First-principles data

Compound & Space group & Functional & Remark & Magnetic moment [μB per formula unit] \\
\hline
B4 Co4 Gd1 Y1 & P4/mmm & PBE+U & other calculations of this phase find no net moment & 7.11 \\
Ni1 Np1 O8 Sc2 & C2/m & r2SCAN+U & - & 1.00 \\
Gd2 O12 W3 & Pbcn & r2SCAN & the magnetic order is undecided & 0.00 \\
YAc2AlO6 & R-3 & HSE06 & - & 0.00 \\
Li1 Ni4 O8 & C2/m & r2SCAN+U & the magnetic order is undecided & 1.00 \\
Ga3 Li2 Zn1 & R-3m & r2SCAN & - & 0.00 \\
B2 Ca1 Ni2 & I4/mmm & r2SCAN+rVV10 & the magnetic order is undecided & 0.41 \\
F1 O6 Rb1 W2 & C2 & r2SCAN+rVV10 & - & 0.00 \\
Cs2 Pb1 Sn3 Sr1 & Pmn21 & r2SCAN & - & 0.00 \\
O3 Pu1 Rb2 & C2/m & r2SCAN & - & 4.00 \\
BaSrCuGa & R3m & r2SCAN+rVV10 & - & 0.31 \\
Ag32 Tc1 Y31 & Im-3m & r2SCAN & - & 0.00 \\
KFeIrF7 & Imma & r2SCAN & - & 0.00 \\
Co2 Fe2 Mn1 Pt1 & P2/m & rMS-RPBEl & another spin order may be lower & 14.08 \\
Cs1 I3 Sr1 & Cmcm & r2SCAN & - & 0.00 \\
RbKAu2Te2 & Amm2 & r2SCAN+rVV10 & - & 0.00 \\
Ba3 O5 Ru1 & Immm & HSE06 & - & 0.40 \\
Co1 La2 Mg1 O6 & R-3 & PBEsol+SOC & other calculations of this phase find no net moment & 1.00 \\
Ba2Sn2Te & I4/mmm & r2SCAN & - & 0.00 \\
Sc3AsTe3 & P21/m & r2SCAN & - & 0.00 \\
Ba1 O7 Ru2 & C2 & r2SCAN+rVV10 & - & 0.00 \\
Ba1 O3 Se1 & P21/m & r2SCAN & - & 0.00 \\
Cu1 In2 S4 V1 & Amm2 & HSEsol & another spin order may be lower & 2.00 \\
Co2 O6 Pd1 Rh1 & R3 & r2SCAN+U & - & 3.0 \\